DFT results

Q: What does r2SCAN give for 121Sb Mössbauer spectroscopy of Am2 Mn3 S12 Sb4 in C2/m, No. 12?
A: The average isomer shift relative to InSb is -6.22 mm/s.

Q: What does r2SCAN give for 121Sb Mössbauer spectroscopy of Cu1 O24 P6 Sb3 in R3, No. 146?
A: The average isomer shift relative to InSb is 10.02 mm/s.

Task: estimate the r2SCAN result for the 121Sb Mössbauer spectrum of Hf2TiPt4Sb4 in I-42m.
Answer: average isomer shift relative to InSb 1.81 mm/s

Task: estimate the r²SCAN+rVV10 result for the 121Sb Mössbauer spectrum of Ba2Sb4SiS10 in P42/mbc.
Answer: average isomer shift relative to InSb -5.31 mm/s